Calculated properties

| Crystal | Symmetry | Functional | Result |
|---|---|---|---|
| HfK$_{2}$O$_{3}$ | C2/m, No. 12 | r²SCAN | conventional cell volume (24 atoms) 365.8 Å³; volume per atom 15.24 Å³ |
| InZnRbCl$_{6}$ | P312, No. 149 | GGA-PBEsol | cell volume V (9 atoms) 260.9 Å³; volume per atom 28.99 Å³ |
| GeSi2 | C2/m | GFN1-xTB (tight binding) | cell volume (Z = 4) 272.9 Å³ |
| SnAu$_{2}$Te$_{3}$ | Imm2, No. 44 | r²SCAN+rVV10 | unit-cell volume 384.1 Å³; number of atoms in the cell 12 |
| AlSc$_{3}$O$_{6}$ | Ia$\bar{3}$, No. 206 | r²SCAN | volume of the conventional unit cell 885.6 Å³; number of atoms in the cell 80 |
| SnCd$_{2}$GeP$_{4}$ | I$\bar{4}$, No. 82 | r²SCAN+rVV10 | conventional cell volume 379.1 Å³; number of atoms in the cell 16; volume per atom 23.70 Å³ |
| Ga$_{2}$PtRuY$_{2}$ | Pmn2$_{1}$, No. 31 | GGA-PBE | conventional cell volume (Z = 2) 233.8 Å³; volume per atom 19.48 Å³ |
| RuTiSr$_{2}$O$_{6}$ | P4/mmm, No. 123 | SevenNet-0 (machine-learned potential) | unit-cell volume 123.9 Å³; number of atoms in the cell 10; volume per atom 12.39 Å³ |
| PtMnSbO$_{6}$ | Pc, No. 7 | r²SCAN+U | unit-cell volume (Z = 2) 197.8 Å³ |
| WLi$_{3}$O$_{3}$F$_{3}$ | R3, No. 146 | GGA-PBEsol | cell volume V (hexagonal axes, Z = 3) 308.7 Å³ |
| Lu2CrO6 | I-42m | PET-MAD-S 1.6 (machine-learned potential) | conventional cell volume (Z = 2) 229.9 Å³ |
| Ti$_{2}$SrEuO$_{6}$ | I$\bar{4}$2m, No. 121 | mBEEF | volume of the conventional unit cell (20 atoms) 238.3 Å³; volume per atom 11.92 Å³ |
| Ga$_{3}$Er | Pm$\bar{3}$m, No. 221 | GGA-PBE | conventional cell volume (4 atoms) 76.80 Å³; volume per atom 19.20 Å³ |
| Ca$_{2}$NaRbI$_{6}$ | C2/m, No. 12 | r²SCAN+rVV10 | conventional cell volume (80 atoms) 3436 Å³; volume per atom 42.95 Å³ |
| CsRbNiF6 | F-43m | GGA-PBE | unit cell volume 714.7 Å³; number of atoms in the cell 36; volume per atom 19.85 Å³ |
| AgNiLa$_{4}$ | P2$_{1}$/m, No. 11 | r²SCAN | unit cell volume 363.5 Å³; number of formula units Z 2 |